Task: estimate the r2SCAN+U+rVV10 result for CsMo3Br3Cl4 (P-31c).
Answer: convex hull distance ΔE_hull 269 meV atom⁻¹ and density 4.17 g/cm³

Task: estimate the r²SCAN result for Hg₂AsP₂Cl (C2/c, #15).
Answer: convex hull distance ΔE_hull 26 meV atom⁻¹, cohesive energy of the solid 2.24 eV/atom, density 6.77 g/cm³ and formation enthalpy with spin-orbit coupling -0.269 eV/atom

Q: What does r2SCAN+rVV10 give for the cesium praseodymium samarium selenide Cs₃Pr₂SmSe₆ (C2/m, #12) (remark: 4f levels left out)?
A: The convex hull distance ΔE_hull is 2 meV atom⁻¹ and the density is 5.27 g/cm³.

Q: What does r²SCAN give for Na5Y4Si4O16F (I-4)?
A: The convex hull distance ΔE_hull is 3 meV atom⁻¹, the cohesive energy of the solid is 6.09 eV/atom and the density is 3.95 g/cm³.

Task: estimate the r2SCAN+rVV10 result for the cesium sodium titanium phosphide Cs₃Na₂TiP₃ (Cmce, #64).
Answer: convex hull distance ΔE_hull 0.0 meV atom⁻¹, cohesive energy of the solid 2.97 eV/atom and density 3.61 g/cm³

Q: What does r2SCAN+rVV10 give for K2MgHgI6 (P1)?
A: The convex hull distance ΔE_hull is 43 meV atom⁻¹, the cohesive energy of the solid is 2.42 eV/atom, the density is 4.13 g/cm³ and the formation enthalpy with spin-orbit coupling is -1.093 eV/atom.

Q: What does r²SCAN give for the potassium lithium hafnium sulfide K₃LiHf₂S₆ (C2/m, #12)?
A: The convex hull distance ΔE_hull is 0.0 meV atom⁻¹, the cohesive energy of the solid is 4.63 eV/atom, the density is 4.05 g/cm³ and the formation enthalpy with spin-orbit coupling is -1.742 eV/atom.

Task: estimate the r2SCAN+rVV10 result for the potassium manganese scandium telluride KMnScTe₃ (Cmcm, #63).
Answer: convex hull distance ΔE_hull 0.0 meV atom⁻¹, cohesive energy of the solid 3.87 eV/atom, density 4.70 g/cm³ and formation enthalpy with spin-orbit coupling -1.173 eV/atom